DFT results

## Sc-Hf-Cr compound ScHfCr4 in F222, no. 22
r2SCAN meta-GGA results
states at the Fermi level per eV per atom of its element (Sc 3d): 1.07
states at the Fermi level per eV per atom of its element (Hf 5d): 1.39
states at the Fermi level per eV per atom of its element (Cr 3d): 0.65

## SrZrAs2 in R-3m
r²SCAN+rVV10 results
states at the Fermi level per eV per atom of its element (Sr 4d): 0.085
states at the Fermi level per eV per atom of its element (Zr 4d): 0.17
states at the Fermi level per eV per atom of its element (As 4s): 0.001
states at the Fermi level per eV per atom of its element (As 4p): 0.095

## Ba-Mg-Zn compound BaMgZn3 in P42/mmc, no. 131
r2SCAN meta-GGA results
states at the Fermi level per eV per atom of its element (Ba 5d): 1.20
states at the Fermi level per eV per atom of its element (Zn 3d): 0.005

## yttrium palladium cadmium germanide (Y3PdCd3Ge2) in P-62m, no. 189
r2SCAN meta-GGA results
states at the Fermi level per eV per atom of its element (Y 4d): 0.49
states at the Fermi level per eV per atom of its element (Pd 4d): 0.063
states at the Fermi level per eV per atom of its element (Cd 4d): 0.010
states at the Fermi level per eV per atom of its element (Ge 4s): 0.004
states at the Fermi level per eV per atom of its element (Ge 4p): 0.15